DFT results

With vdW-DF3-opt1, we obtain for a neutral Ca-on-Pt antisite (5-fold site) in Ca2Pt3CuAl4 (space group P-4m2) (30-atom cell) a density of states within about 0.4 eV of the Fermi level of 0.479 states/eV per atom.
With WC, we obtain for Ni3Cu2Ga (space group P2/m) a density of states within about 0.4 eV of the Fermi level of 0.717 states/eV per atom.
With SOGGA, we obtain for Ga7Ni3 (space group Im-3m, No. 229) a density of states within about 0.4 eV of the Fermi level of 0.262 states/eV per atom.
With r²SCAN+SOC, we obtain for Mg substituting for Bi (Mg_{Bi}) in BiZrHf (space group Pnma, No. 62) (1 in 8) a density of states within about 0.4 eV of the Fermi level of 0.840 states/eV per atom.